formula  symmetry  functional  net magnetic moment [μB/atom]
GaTeCl  Pnma  r²SCAN+rVV10  0.00